Calculated properties

We ran SevenNet-l3i5 (machine-learned potential) on InAlAsSb in R3m and found that its cell volume V (hexagonal axes, 12 atoms) is 359.4 Å³ and its volume per atom is 29.95 Å³.

When HgNbCl4 in P4/mcc is calculated with r2SCAN+rVV10, the cell volume (12 atoms) is 293.0 Å³.

When InClBr2 in Cm is calculated with LDA, the unit cell volume is 451.2 Å³ and the number of atoms in the cell is 16.

We ran PBEsol on CaMg5AlGa in C2/c and found that its unit cell volume is 740.4 Å³ and its number of atoms in the cell is 32.

When PbLa2O4 in R-3m is calculated with r2SCAN+U, the unit cell volume (hexagonal axes) is 355.9 Å³ and the number of formula units Z is 3.

When Ca2Pd6BiSb in C2/m is calculated with r2SCAN, the volume of the conventional unit cell is 402.8 Å³ and the number of atoms in the cell is 20.

When Pb2Sn2STe3 in P4/mmm is calculated with WC, the unit cell volume is 248.9 Å³ and the number of atoms in the cell is 8.

When Ca16PN8F7 in P-1 is calculated with HSE06, the volume of the conventional unit cell (Z = 1) is 518.7 Å³ and the volume per atom is 16.21 Å³.